When rhombohedral HfTa3Fe8 intermetallic (R3m, #160) is calculated with r2SCAN meta-GGA, the total magnetic moment is 15.85 μB/formula unit.

When cubic lanthanum telluride (La3Te4) (I-43d, #220) is calculated with DFT (PBEsol), the magnetic moment per formula unit is 0.00 μB.

When orthorhombic VAt2Cl (Cmcm, #63) is calculated with r²SCAN+rVV10, the magnetic moment is 2.0 μB per formula unit.

We ran HISS on monoclinic Na3SbCo2O6 (C2/m, #12) and found that its magnetic moment per formula unit is 6.0 μB.

We ran rev-vdW-DF2 on monoclinic InSe (C2/m) and found that its magnetic moment per formula unit is 0.00 μB.

We ran r²SCAN+rVV10 on rhombohedral strontium zirconium nitride (SrZrN2) (R-3m, #166) and found that its total magnetic moment is 0.00 μB/formula unit.

We ran v2-sregTM on trigonal Co3CuAl2 intermetallic (P3m1, #156) (remark: another spin order may be lower) and found that its total magnetic moment is 4.01 μB/formula unit.

When TiWS3Te (P3m1) is calculated with DFT (PBE), the net moment per formula unit is 0.46 μB.

When CoOF (Pmn21) is calculated with r2SCAN meta-GGA, the magnetic moment is 0.00 μB per formula unit.

When rhombohedral calcium nickel oxide (CaNi4O8) (R-3m, #166) is calculated with r2SCAN meta-GGA, the total magnetic moment is 0.00 μB/formula unit.

When rhombohedral ZnFePBr (R3m, #160) is calculated with rev-vdW-DF2 (remark: not the ground state), the net magnetic moment is 2.72 μB/formula unit.

We ran r2SCAN meta-GGA on orthorhombic BaPdCuAl5 intermetallic (Imm2, #44) and found that its total magnetic moment is 0.00 μB/formula unit.